Calculated properties

Calculations on triclinic Cr₃VO₆ (space group P1̄) with r2SCAN+U yield a ρ of 5.12 g/cc and a decomposition energy (negative if stable) of 3 meV/atom.
Calculations on tetragonal MnFe₂S₄ (space group I4̄) with DFT (r2SCAN) yield a ρ of 3.29 g/cc, a decomposition energy (negative if stable) of 41 meV/atom and an atomization energy per atom of 4.15 eV/atom.